Simulation summary

- monoclinic TiMn₃ in Cm, (110) surface: RPBE (remark: on the Ti2Mn side of (110), next to Mn and Ti) DFT-RPBE N₂ dissociation barrier relative to the adsorbed molecule 0.65 eV, final-state energy EFS for N₂ dissociation (adjacent fragments, RPBE) -3.51 eV
- tetragonal LiTb₂Ni₂ in P4/mbm, (110) surface: RPBE (remark: on (110), next to Li, Ni and Tb) DFT-RPBE N₂ dissociation barrier relative to the adsorbed molecule 0.66 eV, final-state energy EFS for N₂ dissociation (adjacent fragments, RPBE) -1.77 eV